Calculated properties

Rb3NiO2 [P42/mnm] was studied in r2SCAN+rVV10, where its elastic modulus c11 equals 63.1 GPa, its elastic modulus c12 equals 37.6 GPa, its elastic modulus c13 equals 20.2 GPa, its elastic modulus c33 equals 35.9 GPa, its elastic modulus c44 equals 7.8 GPa and its elastic modulus c66 equals 27.3 GPa.

Within r2SCAN meta-GGA, PtTl3K3O8 [R-3m] is found to have an elastic modulus c11 of 157 GPa, an elastic modulus c12 of 77.2 GPa, an elastic modulus c13 of 40.5 GPa, an elastic modulus c33 of 110 GPa, an elastic modulus c44 of 27.7 GPa and an elastic modulus c14 of 0.1 GPa.

Pt5Ni4 [P1] was studied in r2SCAN meta-GGA, where its elastic modulus c45 equals -22.1 GPa, its elastic modulus c46 equals 12.7 GPa and its elastic modulus c56 equals 1.1 GPa.

CuGeON [Pmc2_1] was studied in r2SCAN meta-GGA, where its elastic modulus c44 equals 100 GPa, its elastic modulus c55 equals 20.2 GPa and its elastic modulus c66 equals 41.5 GPa.

CrScLa2S6 [P2_1/c] was studied in r2SCAN meta-GGA, where its elastic modulus c46 equals 0.5 GPa.

Within r2SCAN+U, LuV2O6 [P-1] is found to have an elastic modulus c45 of 16.1 GPa, an elastic modulus c46 of 8.0 GPa and an elastic modulus c56 of -4.4 GPa.

Ba2P3 [P2_1/c] was studied in r2SCAN+rVV10, where its elastic modulus c11 equals 74.2 GPa, its elastic modulus c12 equals 34.9 GPa, its elastic modulus c13 equals 20.6 GPa, its elastic modulus c22 equals 78.9 GPa, its elastic modulus c23 equals 21.8 GPa and its elastic modulus c33 equals 57.2 GPa.

Within r2SCAN meta-GGA, YPt2Al4 [Pnma] is found to have an elastic modulus c44 of 74.0 GPa, an elastic modulus c55 of 41.8 GPa and an elastic modulus c66 of 57.7 GPa.

Within r2SCAN meta-GGA, AuRu2La6 [C2/m] is found to have an elastic modulus c44 of 22.4 GPa, an elastic modulus c55 of 17.6 GPa, an elastic modulus c66 of 12.4 GPa, an elastic modulus c15 of 3.7 GPa, an elastic modulus c25 of 0.6 GPa and an elastic modulus c35 of 2.4 GPa.

Within r2SCAN meta-GGA, AgAl(SeO4)2 [C2/m] is found to have an elastic modulus c44 of 27.3 GPa, an elastic modulus c55 of 19.2 GPa, an elastic modulus c66 of 44.5 GPa, an elastic modulus c15 of 16.5 GPa, an elastic modulus c25 of 14.3 GPa and an elastic modulus c35 of 18.3 GPa.

Co3O3(PO4) [R3m] was studied in r2SCAN+U, where its elastic modulus c11 equals 193 GPa, its elastic modulus c12 equals 116 GPa, its elastic modulus c13 equals 141 GPa, its elastic modulus c33 equals 293 GPa, its elastic modulus c44 equals 77.2 GPa and its elastic modulus c14 equals -11.4 GPa.

Sc6Ag5Bi [Immm] was studied in r2SCAN meta-GGA, where its elastic modulus c44 equals 39.1 GPa, its elastic modulus c55 equals 12.1 GPa and its elastic modulus c66 equals 47.0 GPa.

Sc5Te3 [P63/mcm] was studied in r2SCAN meta-GGA, where its elastic modulus c11 equals 126 GPa, its elastic modulus c12 equals 68.3 GPa, its elastic modulus c13 equals 32.7 GPa, its elastic modulus c33 equals 150 GPa and its elastic modulus c44 equals 22.6 GPa.

PdC10N2H10Cl2 [P-1] was studied in r2SCAN+rVV10, where its elastic modulus c45 equals -0.1 GPa, its elastic modulus c46 equals -1.3 GPa and its elastic modulus c56 equals 1.6 GPa.

Within r2SCAN meta-GGA, Ni2Ti3Zr2 [C2/m] is found to have an elastic modulus c44 of 50.5 GPa, an elastic modulus c55 of 32.3 GPa, an elastic modulus c66 of 70.4 GPa, an elastic modulus c15 of 3.8 GPa, an elastic modulus c25 of -0.8 GPa and an elastic modulus c35 of 23.8 GPa.

Within r2SCAN meta-GGA, Hf4ZnC2Bi [P-6m2] is found to have an elastic modulus c11 of 259 GPa, an elastic modulus c12 of 86.6 GPa, an elastic modulus c13 of 73.8 GPa, an elastic modulus c33 of 210 GPa and an elastic modulus c44 of 63.0 GPa.

Within r2SCAN+rVV10, SiSb [C2/m] is found to have an elastic modulus c46 of 13.1 GPa.

Within r2SCAN meta-GGA, Pd2W [Immm] is found to have an elastic modulus c11 of 452 GPa, an elastic modulus c12 of 220 GPa, an elastic modulus c13 of 118 GPa, an elastic modulus c22 of 365 GPa, an elastic modulus c23 of 207 GPa and an elastic modulus c33 of 454 GPa.

Within r2SCAN meta-GGA, GaAu4Ag4 [I4/mmm] is found to have an elastic modulus c11 of 170 GPa, an elastic modulus c12 of 87.6 GPa, an elastic modulus c13 of 111 GPa, an elastic modulus c33 of 144 GPa, an elastic modulus c44 of 33.3 GPa and an elastic modulus c66 of 9.3 GPa.

Y2LaNa3Te6 [C2/m] was studied in r2SCAN+rVV10, where its elastic modulus c11 equals 69.0 GPa, its elastic modulus c12 equals 19.4 GPa, its elastic modulus c13 equals 19.6 GPa, its elastic modulus c22 equals 69.2 GPa, its elastic modulus c23 equals 19.7 GPa and its elastic modulus c33 equals 45.4 GPa.

TiKCl3 [P1] was studied in r2SCAN+U+rVV10, where its elastic modulus c44 equals 7.4 GPa, its elastic modulus c55 equals 8.6 GPa, its elastic modulus c66 equals 9.0 GPa, its elastic modulus c14 equals -0.1 GPa, its elastic modulus c15 equals -0.1 GPa and its elastic modulus c16 equals 0.0 GPa.

CuPdHfMg [F-43m] was studied in r2SCAN meta-GGA, where its elastic modulus c11 equals 170 GPa, its elastic modulus c12 equals 106 GPa and its elastic modulus c44 equals 60.8 GPa.

Within r2SCAN meta-GGA, sulvanite NbCu3S4 [P-43m] is found to have an elastic modulus c11 of 100 GPa, an elastic modulus c12 of 14.6 GPa and an elastic modulus c44 of 20.3 GPa.

Mo2BaK2O8 [R-3m] was studied in r2SCAN meta-GGA, where its elastic modulus c11 equals 56.2 GPa, its elastic modulus c12 equals 27.2 GPa, its elastic modulus c13 equals 27.9 GPa, its elastic modulus c33 equals 87.9 GPa, its elastic modulus c44 equals 15.5 GPa and its elastic modulus c14 equals -0.9 GPa.

Sr3As2O [Pbam] was studied in r2SCAN+rVV10, where its elastic modulus c44 equals 38.7 GPa, its elastic modulus c55 equals 38.3 GPa and its elastic modulus c66 equals 27.7 GPa.

AlTi4CO2 [P6_3/mmc] was studied in r2SCAN meta-GGA, where its elastic modulus c11 equals 351 GPa, its elastic modulus c12 equals 113 GPa, its elastic modulus c13 equals 118 GPa, its elastic modulus c33 equals 337 GPa and its elastic modulus c44 equals 135 GPa.

Within r2SCAN meta-GGA, Ru2Sr5N7 [P-1] is found to have an elastic modulus c45 of -5.0 GPa, an elastic modulus c46 of 0.5 GPa and an elastic modulus c56 of -4.5 GPa.

W2CuGdO8 [P-1] was studied in r2SCAN meta-GGA, where its elastic modulus c24 equals 7.0 GPa, its elastic modulus c25 equals 10.0 GPa, its elastic modulus c26 equals -4.0 GPa, its elastic modulus c34 equals -6.2 GPa, its elastic modulus c35 equals 5.0 GPa and its elastic modulus c36 equals 7.2 GPa.

MnO2 [P4_2/m] was studied in r2SCAN+U, where its elastic modulus c11 equals 142 GPa, its elastic modulus c12 equals 61.4 GPa, its elastic modulus c13 equals 46.4 GPa, its elastic modulus c33 equals 301 GPa, its elastic modulus c44 equals 71.1 GPa and its elastic modulus c66 equals 4.1 GPa.

Mo2Y2Si2C [C2/m] was studied in r2SCAN meta-GGA, where its elastic modulus c46 equals 8.9 GPa.

Within r2SCAN+rVV10, CsBSe3 [P2_1/c] is found to have an elastic modulus c44 of 8.8 GPa, an elastic modulus c55 of 7.8 GPa, an elastic modulus c66 of 11.0 GPa, an elastic modulus c15 of 0.5 GPa, an elastic modulus c25 of 1.5 GPa and an elastic modulus c35 of -14.2 GPa.

Within r2SCAN meta-GGA, Ga2ZnCuCa [I-4m2] is found to have an elastic modulus c11 of 123 GPa, an elastic modulus c12 of 27.6 GPa, an elastic modulus c13 of 59.3 GPa, an elastic modulus c33 of 112 GPa, an elastic modulus c44 of 25.1 GPa and an elastic modulus c66 of 25.0 GPa.